Calculated properties

Ba2TaMoN5 (Cmc21) by DFT (r2SCAN) -> S_vib(50 K) 26.1 J/(mol K), S_vib(100 K) 72.9 J/(mol K), S_vib(200 K) 153.9 J/(mol K), S_vib(298 K) 217.8 J/(mol K), S_vib(600 K) 352.8 J/(mol K), S_vib(1000 K) 461.7 J/(mol K)
LiSc₃S₄ (Cmmm, No. 65) by DFT (r2SCAN) -> energy above the ground-state hull 0.0 meV/atom, cohesive energy 5.28 eV atom⁻¹, DOS(E_F) 0.36 per eV per atom, γ_band 6.80 mJ/(mol K²), ρ 3.19 g/cm³
Y₆Pt₁₃Al₄ (Im-3m, No. 229) by DFT (r2SCAN) -> S_vib(50 K) 113 J/(mol K), S_vib(100 K) 329 J/(mol K), S_vib(200 K) 651 J/(mol K), S_vib(298 K) 865 J/(mol K), S_vib(600 K) 1254 J/(mol K), S_vib(1000 K) 1543 J/(mol K)
ScAuGa₂ (Cmcm, No. 63) by DFT (r2SCAN) -> energy above the ground-state hull 4 meV/atom, cohesive energy 3.90 eV atom⁻¹, DOS(E_F) 0.40 per eV per atom, γ_band 3.76 mJ/(mol K²), ρ 9.01 g/cm³, SOC-corrected formation energy -0.640 eV atom⁻¹